Hf4Co7Si6 (space group No. 229) by DFT-r2SCAN => Vzz(Hf) 38.6 ×10²¹ V/m², asymmetry parameter of the electric field gradient at Hf 0.00, modulus of the hafnium nuclear quadrupole coupling e²Qq/h 3148 MHz, Hf NQR frequency ν_NQR (highest line) 674 MHz, Vzz(Si) 2.12 ×10²¹ V/m², asymmetry parameter of the electric field gradient at Si 0.00
Heusler Mn2VAl (space group No. 225) by r²SCAN+D3 => E_f -0.36 eV/atom
HfZrGe2O8 (space group Cm), at 15 GPa by optB88-vdW => volume per atom 11.6 Å³ per atom
AuCrGeSe3 (space group No. 63) by DFT-r2SCAN => me* along c 1.4 m_0, effective mass of electrons along the crystallographic b axis 1.7 m_0, effective electron mass in the a direction 1.9 m_0
SrIrGaAl3 (space group No. 51) by DFT-r2SCAN => D(EF) 0.27 per eV per atom
Cu6Sn4Si6P12S (space group No. 217) by DFT-r2SCAN => E_f -0.20 eV/atom
CsRbAg2Br4 (space group No. 123) by r²SCAN+SOC => r²SCAN energy gap with spin-orbit interaction 0.60 eV
TiP2S6 (space group No. 146) by r²SCAN+rVV10 => shear elastic modulus 16.1 GPa, Young modulus 39.4 GPa, Poisson ratio 0.22, crystallographic density Dx 2.53 g/cm³, modulus of hydrostatic compression 20.0 GPa, universal elastic anisotropy index 3.0
TiNH (space group No. 216) by DFT-PBEsol => theoretical band gap 0.31 eV
antifluorite dipotassium selenide, temperature: 300 K by r²SCAN+rVV10 => cubic-to-harmonic force ratio in percent at classical thermal displacements 28, four-phonon percentage of the total scattering rate of heat-carrying phonons 16, percentage of κ_lat carried by phonon coherences 2
SrAgTe2Se4 (space group No. 121) by r²SCAN+rVV10 => theoretical band gap 0.00 eV
BaGeSi3O9 (space group P-6c2), Ba vacancy by r²SCAN with HSE06 band edges (remark: further charges may be stable) => trap level Et − Ev (-/2-) 1.90 eV, trap depth Ec − Et (-/2-) 4.09 eV
roterbärite (BiCuPdSe3), Se interstitial (Se_i) by r²SCAN with HSE06 band edges => ZPL energy for electron capture by the +1 charge state 0.56 eV, dFC (electron capture, initial charge state +1) 0.34 eV
BaAg2F6 (space group C2/c) by DFT-r2SCAN => E_above_hull 83 meV/atom, crystal binding energy relative to isolated atoms 3.65 eV/atom, crystallographic density Dx 4.68 g/cm³
Ba2Fe2O5 (dibarium ferrite) (space group No. 74) by r²SCAN+U => vibrational Helmholtz free energy at 50 K 51 meV/atom, vibrational Helmholtz free energy at 100 K 49 meV/atom, vibrational Helmholtz free energy at 200 K 36 meV/atom, vibrational Helmholtz free energy at 298 K 15 meV/atom, vibrational Helmholtz free energy at 600 K -90 meV/atom, vibrational Helmholtz free energy at 1000 K -287 meV/atom
Ca3Ni3(AsO4)4 (space group No. 14) by r²SCAN+U shifted to the HSE06 gap => n(589 nm) at 15° from the a axis 1.77, refractive index at 589 nm for light polarized along b 1.79, n(589 nm) at 11° from c 1.80
CdSnTe2 (space group No. 166) by r²SCAN+rVV10 => electronic density of states near the Fermi level (within about 0.2 eV) 0.142 states/eV per atom
Sr4Sn4O11 (space group P1), holes by r²SCAN+SOC => Seebeck coefficient at 600 K and a carrier concentration of 1e+18 cm⁻³ 611 μV K⁻¹, Seebeck coefficient at 600 K and a carrier concentration of 1e+19 cm⁻³ 413 μV K⁻¹, Seebeck coefficient at 600 K and a carrier concentration of 1e+20 cm⁻³ 217 μV K⁻¹, Seebeck coefficient at 600 K and a carrier concentration of 1e+21 cm⁻³ 51 μV K⁻¹
CaZrN2 (space group No. 166), conduction electrons by r²SCAN+SOC (remark: The undoped crystal's own electrons and holes change the coefficient by 10 μV/K or more up to 10¹⁸ per cm³ at 900 K, and the second set's often at heavier doping and lower temperature too. Those values hang on the gap, and on giving electrons and holes the same relaxation time. r2SCAN usually makes a gap too narrow. HSE06 gives these bands a gap of 1.38 eV) => maximum PF/τ at 300 K 10 ×10¹⁰ W/(m K² s), maximum PF/τ at 600 K 28 ×10¹⁰ W/(m K² s), maximum PF/τ at 900 K 50 ×10¹⁰ W/(m K² s)
Be2Si2AsP3 (space group C2) by SOGGA (remark: doubtful) => orientationally averaged electronic relative permittivity εr,∞ 10.16, n_avg (long-wavelength limit, mean over directions) 3.188
Ba6Mg7H26 (space group No. 71) by DFT-r2SCAN => volume per atom 13.1 Å³ per atom
URuAsO (space group No. 129) by DFT-r2SCAN => E_f -1.81 eV/atom
La2MnZrS6 (space group No. 14) by DFT-r2SCAN => rms vibrational amplitude of Zr in the a direction at 298 K 0.092 angstrom, √⟨u_b²⟩ of Zr at 298 K 0.089 angstrom, Zr c-axis RMS displacement at 298 K 0.090 angstrom, rms vibrational amplitude of S in the a direction at 298 K 0.102 angstrom, √⟨u_b²⟩ of S at 298 K 0.095 angstrom, S c-axis RMS displacement at 298 K 0.098 angstrom
Ba2ZnSbAs (space group No. 11), temperature: 300 K by r²SCAN+rVV10 => median heat-carrier speed in the least thermally conductive direction 1.0 km s⁻¹, κ-weighted median phonon lifetime for transport along the least conductive direction 11 ps